compound; space group; case; functional; remark; result
tetragonal TiCo4Zn3; I4/mmm; -; DFT (r2SCAN); -; enthalpy of formation -0.09 eV per atom
orthorhombic Rb5CuO2(CO3); Pmm2; -; DFT (r2SCAN); -; "me*[010] 0.59 m_0; me* along a 0.91 m_0; me* along c 1.4 m_0"
monoclinic La4RuPd; C2/c; -; DFT (r2SCAN); -; calculated band-gap energy 0.00 eV
rhombohedral Hf3TiNbN5; R3m; V_Hf⁰ center (site 1 of 3), 40-atom supercell, elemental reference states; DFT (r2SCAN); doubtful; ΔEf 1.71 eV
Na2Y2HfS6; C2/m; -; DFT (r2SCAN); -; "electron effective mass for density of states calculations 1.3 m_0; effective density of states in the conduction band at 300 K 3.9e+19 cm^-3; energy difference between the first and second conduction bands 0.33 eV; effective mass of holes 0.84 m_0; hole DOS effective mass 1.7 m_0; NV (300 K) 5.5e+19 cm^-3"
C16H12ClNO2S; Cc; -; r2SCAN+rVV10 shifted to the HSE06 gap; -; "calculated absorption onset relative to the band gap 0.13 eV; E_onset (direct absorption, α = 10/μm) 2.29 eV; direct-transition absorption coefficient α(589 nm) 0.00 per μm; maximum theoretical PV efficiency for a 0.5-micrometer-thick absorber (direct absorption only) 12.6 %"
monoclinic K2Cr2TiS6; C2/m; -; r2SCAN shifted to the HSE06 gap; -; "calculated absorption onset relative to the band gap 0.13 eV; E_onset (direct absorption, α = 10/μm) 2.09 eV; maximum theoretical PV efficiency for a 0.5-micrometer-thick absorber (direct absorption only) 21.5 %"
α-SnTe; -; -; r2SCAN+rVV10; -; "Sn-site Vzz -0.79 ×10²¹ V/m²; quadrupole asymmetry parameter for tin 0.00; Te-site Vzz -0.85 ×10²¹ V/m²; quadrupole asymmetry parameter for tellurium 0.00"